Within r²SCAN+rVV10, tetragonal ZnSnP2(110) with a tetragonal Ga2AsP(100) [zincblende (110)] overlayer (remark: not checked against measurements) is found to have a valence band offset of Ga2AsP with respect to ZnSnP2 of 0.10 eV and a conduction band offset of Ga2AsP with respect to ZnSnP2 of 0.21 eV. C6H8N3S5Re in P-1 was studied in DD-RSH-CAM, where its computed band gap equals 3.04 eV.